When monoclinic Ru5Fe3 (P2/m) is calculated with MACE-MPA-0 (machine-learned potential), the conventional cell volume (8 atoms) is 104.1 Å³.
We ran PBE+D3(BJ) on trigonal Se (P3221) and found that its unit cell volume (3 atoms) is 73.15 Å³ and its volume per atom is 24.38 Å³.
We ran r²SCAN on monoclinic ScYLa2O8 (Cm) and found that its unit-cell volume is 326.2 Å³, its number of atoms in the cell is 24 and its volume per atom is 13.59 Å³.
When orthorhombic Cd4Mg2SeTe5 (Pmm2) is calculated with PET-MAD-S 1.6 (machine-learned potential), the volume of the unit cell (Z = 1) is 403.0 Å³.